Calculated properties

r²SCAN+rVV10 run on monoclinic MoO2 (010)/cubic Fe4N (111) finished: work of separation = 3.19 J/m², shortest distance across = 1.92 Å, contact potential = 1.47 eV
r²SCAN+rVV10 run on Na(110) on TaN-ended TaN(11−21) (ε-TaN structure) finished: work of separation = 1.12 J/m², work of adhesion (at most twice the metal's surface energy) = 0.53 J/m², contact angle = 0 degrees, spacing = 2.15 Å
r²SCAN+rVV10 run on fcc Pt (110)/tetragonal ZnCN2 (110) (remark: this method failed a lab check: work of separation) finished: work of separation = 1.18 J/m²
r²SCAN+rVV10 run on orthorhombic ZrPtGe (001)/rhombohedral KYS2 (0001) (remark: this method failed a lab check: work of separation) finished: work of separation = 0.559 J/m²
r²SCAN+rVV10 run on Fm-3m Al(111) on P-1 Mg2V2O7(010) (remark: this method failed a lab check: work of separation) finished: work of separation = 1.21 J/m²
r²SCAN+rVV10 run on hexagonal CdS (10-10)/cubic CaO (100) finished: work of separation = 0.651 J/m², shortest distance across = 2.26 Å, interface dipole = 1.93 eV
r²SCAN+rVV10 run on P4/mbm Nb3Si2(100) on Pm-3m K3OI(100) (remark: this method failed a lab check: work of separation) finished: work of separation = 1.97 J/m²
r²SCAN+rVV10 run on interface between Pd (001) and wurtzite-type ZnO (11−20) (remark: this method failed a lab check: a work of adhesion's change between two substrates) finished: work of separation = 1.56 J/m², work of adhesion (at most twice the metal's surface energy) = 1.56 J/m², contact angle = 105 degrees
r²SCAN+rVV10 run on I41/amd BaCu2O2(001) on Pnma SrHfO3(010) finished: work of separation = 2.53 J/m², shortest distance across = 2.00 Å, interface dipole = -0.81 eV
r²SCAN+rVV10 run on hexagonal WS2 (0001)/rhombohedral Ca2Pt3O8 (0001) finished: work of separation = 0.49 J/m², shortest distance across = 3.01 Å, interface dipole = 1.13 eV
r²SCAN+rVV10 run on body-centered tetragonal In (110)/Ruddlesden-Popper Ca3Ti2O7 (100) (remark: this method failed a lab check: work of separation) finished: work of separation = 0.728 J/m²
r²SCAN+rVV10 run on tetragonal InGaSb2 (001) [zincblende (100)]/tetragonal BiOBr (001) finished: work of separation = 0.19 J/m², shortest distance across = 3.60 Å
r²SCAN+rVV10 run on tetragonal Ni3P (110)/hexagonal MnSb (10-11) finished: work of separation = 2.26 J/m², shortest distance across = 2.27 Å, contact potential = 1.36 eV
r²SCAN+rVV10 run on body-centered tetragonal In (110)/cubic Li3Sb (111) (remark: this method failed a lab check: work of separation) finished: work of separation = 0.776 J/m²
r²SCAN+rVV10 run on hexagonal CuAlO2 (10-10)/monoclinic Al2O3 (100) finished: work of separation = 0.86 J/m², shortest distance across = 1.86 Å, interface dipole = 0.09 eV
r²SCAN+rVV10 run on rhombohedral NaBiO3 (0001)/trigonal MgO2H2 (0001) finished: work of separation = 0.823 J/m², shortest distance across = 2.08 Å, interface dipole = 0.514 eV
r²SCAN+rVV10 run on hexagonal Yb3Si5 (10-10)/rhombohedral Ge4As2Te7 (0001) (remark: this method failed a lab check: work of separation) finished: work of separation = 0.896 J/m²
r²SCAN+rVV10 run on Sr(001) on Mo2C(111) (ζ-Fe2N structure) finished: work of separation = 1.87 J/m², work of adhesion (at most twice the metal's surface energy) = 0.84 J/m², contact angle = 0 degrees, spacing = 1.63 Å
r²SCAN+rVV10 run on cubic LaS (100)/tetragonal CoPt (001) finished: work of separation = 2.63 J/m², shortest distance across = 2.81 Å, contact potential = -3.27 eV
r²SCAN+rVV10 run on Chevrel-phase Mo3Te4 (01-12)/cubic PbS (110) (remark: this method failed a lab check: work of separation) finished: work of separation = 0.42 J/m²
r²SCAN+rVV10 run on Cmcm HfSi2(001) on P21/c MoO2(10-1) finished: work of separation = 1.96 J/m², shortest distance across = 1.68 Å, contact potential = -0.39 eV
r²SCAN+rVV10 run on interface between Rh (111) and HfO2 (100) (polar orthorhombic hafnia type) (remark: this method failed a lab check: a work of adhesion's change between two substrates) finished: work of separation = 1.62 J/m², work of adhesion (at most twice the metal's surface energy) = 1.62 J/m², contact angle = 113 degrees
r²SCAN+rVV10 run on ZrSi2-type HfGe2 (021)/monoclinic MgGeO3 (110) (remark: this method failed a lab check: work of separation) finished: work of separation = 0.742 J/m²
r²SCAN+rVV10 run on rhombohedral GaF3 (11-20)/tetragonal MgF2 (101) finished: work of separation = 1.65 J/m², shortest distance across = 1.94 Å, interface dipole = 1.97 eV